{"compound": "cubic ReCdRa2O6", "space_group": "Fm-3m", "method": "r²SCAN", "absolute value of the spin moment μ_S at the Re site (SOC included) [μ_B]": 0.43, "total spin magnetization with SOC [μB per formula unit]": 0.95}
{"compound": "SrPuNbO6", "space_group": "P-31c", "method": "r²SCAN", "absolute value of the spin moment μ_S at the Pu site (SOC included) [μ_B]": 2.54}
{"compound": "monoclinic CrMn2Tl3S6", "space_group": "C2/m", "method": "r²SCAN", "absolute value of the spin moment μ_S at the Mn site (SOC included) [μ_B]": 3.84, "absolute value of the spin moment μ_S at the Cr site (SOC included) [μ_B]": 2.83, "total spin magnetization with SOC [μB per formula unit]": 10.99}
{"compound": "orthorhombic RuICl2", "space_group": "Cmcm", "method": "r2SCAN+rVV10", "absolute value of the spin moment μ_S at the Ru site (SOC included) [μ_B]": 0.18, "total spin magnetization with SOC [μB per formula unit]": 0.31}
{"compound": "cubic Np3PbCs4O12", "space_group": "Im-3m", "method": "r²SCAN", "absolute value of the spin moment μ_S at the Np site (SOC included) [μ_B]": 0.89}
{"compound": "tetragonal AuPt6Mo", "space_group": "P4/mmm", "method": "r²SCAN", "absolute value of the spin moment μ_S at the Mo site (SOC included) [μ_B]": 0.37}
{"compound": "hexagonal Fe2Yb", "space_group": "P63/mmc", "method": "r²SCAN", "absolute value of the spin moment μ_S at the Fe site (SOC included) [μ_B]": 2.71}
{"compound": "cubic CrMoNbTa", "space_group": "F-43m", "method": "r²SCAN", "absolute value of the spin moment μ_S at the Cr site (SOC included) [μ_B]": 1.45}